Computed values

DFT-r2SCAN run on LaHf₂Zn₉ (R3̄m) finished: Zn 3d PDOS per atom integrated over occupied states = 9.9, zinc 3d band centre (filled states only, Fermi level at zero) = -7.50 eV
r²SCAN+rVV10 run on phosphorus (P2/m) finished: bulk modulus B_0 = 34 GPa [lab value: P (red): bulk modulus = 10.9 GPa (298 K)]
DD-RSH-CAM run on boron nitride (P6₃/mmc), nitrogen vacancy (VN) (remark: The perfect crystal gains by a distortion that a defect or a carrier set off in another calculation, so it is probably unstable at 0 K, and these numbers are for the undistorted form; From another starting structure this defect rearranged the whole cell, so a lower form exists, its energies are upper limits, and its levels may be wrong) finished: charge-state transition level (0/+) referenced to the VBM = 3.86 eV, charge-state transition level (0/+) under the CBM = 2.20 eV, charge-state transition level (-/0) referenced to the VBM = 4.97 eV, charge-state transition level (-/0) under the CBM = 1.10 eV
SevenNet-l3i5 (machine-learned potential) run on La2MnIr4As3 (P-4m2) (remark: not the ground state) finished: lowest optical phonon frequency at Γ (imaginary shown as negative) = 46.64 1/cm
DFT-r2SCAN run on copper monotelluride (C2/m) finished: shortest Cu–Te bond length = 2.59 Å
PBEsol with spin–orbit coupling run on Bi₂AsTe (R3̄m) finished: free-carrier plasma frequency = 6.3 eV, rms Fermi velocity √⟨v_F²⟩ = 0.95 ×10⁶ m/s, total density of states at E_F (spin up + spin down) = 0.50 per eV per atom, electron–phonon coupling constant λ = 0.87, λ_tr = 0.98, phonon energy ħω where cumulative λ_tr(ω) reaches λ_tr/2 = 9.0 meV
DFT-r2SCAN run on Ba₃PdIn₃ (C2/m) finished: ω_p = 2.67 eV, root mean square (RMS) electron velocity on the Fermi surface = 3.54 ×10⁵ m/s, interconnect figure of merit ρλ = 27.5 ×10⁻¹⁶ Ω m², minimum unscreened plasma frequency = 1.50 eV, highest plasma frequency ω_p in any direction = 3.90 eV, ρ × λ (best axis) = 13.5 ×10⁻¹⁶ Ω m²
DFT-r2SCAN run on BaCaCuF7 (P21/c) finished: Ba 5p PDOS per atom integrated over occupied states = 5.9, barium 5p band centre (filled states only, valence band top at zero) = -8.60 eV, Cu 3d PDOS per atom integrated over occupied states = 8.7, copper 3d band centre (filled states only, valence band top at zero) = -3.25 eV, F 2p PDOS per atom integrated over occupied states = 5.7, fluorine 2p band centre (filled states only, valence band top at zero) = -1.78 eV
r²SCAN+SOC run on Mg₂Au₄CuSn(101̄0) slab (R3̄m), 6.6 Å thick layer (remark: doubtful: it includes the strain energy of another functional's geometry) finished: E_surf = 0.9 J m-2
r²SCAN+rVV10 with HSE06 band edges run on Hf3ZrS8 (R-3m), Nb on Zr's site, in the growth that favours it most (remark: further charges may be stable) finished: defect formation energy of the +1 charge state for E_F at the valence band edge = -0.38 eV, defect formation energy of the 0 charge state for E_F at the valence band edge = 0.71 eV, defect formation energy of the -1 charge state for E_F at the valence band edge = 2.31 eV, defect formation energy of the -2 charge state for E_F at the valence band edge = 4.22 eV
DFT-r2SCAN run on Pb₄SiS₅ (P1) finished: density ρ = 6.15 g/cm³, energy relative to the most stable decomposition products = 127 meV per atom, cohesive energy of the solid = 3.59 eV/atom
r²SCAN+rVV10 run on C8H4FNO2 (P21/c) finished: average electron effective mass = 13.00 m0
DFT-r2SCAN run on Nb₄B₃C₂ (Cmcm) finished: average Bader charge of Nb = 1.55 e, average Bader charge of B = -0.83 e, average Bader charge of C = -1.86 e
r²SCAN+rVV10 run on chalcopyrite lithium aluminum telluride finished: A({001})/A_total from the Wulff construction = 0.0 %
r²SCAN+rVV10 run on Fe2P-type Mn2P (P-62m) finished: max. atomic moment = 3.41 μ_B, magnetization = 1.28 T, unsigned degree of spin polarisation at E_F = 21 %, E(lowest non-FM order) − E(FM) = -18.8 meV per magnetic atom [lab value: ordered moment = 1.68 μB (hexagonal, for Mn, 4.2 K, Mn II site)]
r²SCAN+rVV10 run on Rb₂Ta₃Cl₉ (C2/m) finished: average Bader charge of Rb = 0.87 e, average Bader charge of Ta = 1.43 e, average Bader charge of Cl = -0.67 e